ZnGeAs₂(103) surface (No. 112) | r2SCAN+rVV10 | surface energy σ: 0.9 J m⁻²